Simulation summary

r2SCAN + spin-orbit coupling predicts that holes in B2Cd2O5 [P-1, no. 2] has a maximum power factor per unit relaxation time (PF/τ) at 300 K of 13 ×10¹⁰ W/(m K² s).